Calculated properties

r²SCAN run on Eu2Re2O7 (Ima2), 151Eu Mössbauer spectrum finished: mean IS (vs. EuF₃) = -7.1 mm/s
r²SCAN run on GaEu (#12), Eu-151 Moessbauer spectrometry finished: mean IS (vs. EuF₃) = -7.3 mm/s